crystal	symmetry	functional	solar absorptance of a flat surface [%]	plasmonic quality factor −ε_1/ε_2 at 633 nm	reflectivity at 633 nm [%]	visible light transmission (VLT) at 10 nm film thickness [%]
PtCdSi	Pnma	r²SCAN	26	1.88	80	49